Computed values

bcc aluminium / r2SCAN+rVV10 / unit cell volume (2 atoms) 32.32 Å³
HgZrS₂ in No. 10 / r2SCAN+rVV10 / cell volume V 200.2 Å³ / number of atoms in the cell 8
RbPbIrH₆ in No. 216 / GGA-PBEsol / unit-cell volume (36 atoms) 473.4 Å³ / volume per atom 13.15 Å³
SrSbO₂Br in No. 11 / MACE-MPA-0 (machine-learned potential) / unit-cell volume 228.7 Å³ / number of formula units Z 2
titanium dinitride in No. 140 / GGA-PBE / cell volume V 100.3 Å³ / number of atoms in the cell 12
Ta6Mo5Cr in Immm / r²SCAN / volume of the conventional unit cell (Z = 2) 396.2 Å³
Mg₂FeTaO₆ in No. 11 / r2SCAN+U / unit cell volume (Z = 2) 207.4 Å³ / volume per atom 10.37 Å³
TaW₃C in No. 129 / r²SCAN / volume of the unit cell (Z = 4) 281.0 Å³
GaSbO4 in P2/c / HSE / volume of the conventional unit cell (12 atoms) 126.4 Å³
KNa2Sb in Fm-3m / PBEsol+D3(BJ) / unit cell volume 420.2 Å³ / number of atoms in the cell 16 / volume per atom 26.26 Å³
copper aluminium ditelluride in No. 122 / r²SCAN / volume of the conventional unit cell 437.9 Å³ / number of atoms in the cell 16
wurtzite lithium chloride / HSE / conventional cell volume 82.40 Å³ / number of atoms in the cell 4 / volume per atom 20.60 Å³